{"compound": "KMgAsI6", "space_group": "P312", "method": "r2SCAN+rVV10", "electron density-of-states effective mass [m₀]": 2.9, "effective density of states at the conduction band edge at 300 K [per cm³]": 1.3e+20, "gap to the next-higher conduction band [eV]": 0.14, "mh* [m₀]": 5.1, "hole DOS effective mass [m₀]": 10, "effective density of states in the valence band at 300 K [per cm³]": 8.1e+20}
{"compound": "KLi2PS4", "space_group": "I-42m", "method": "r²SCAN", "electron density-of-states effective mass [m₀]": 0.63, "effective density of states at the conduction band edge at 300 K [per cm³]": 1.2e+19, "gap to the next-higher conduction band [eV]": 1.62, "mh* [m₀]": 2.1, "hole DOS effective mass [m₀]": 4.0, "effective density of states in the valence band at 300 K [per cm³]": 2e+20}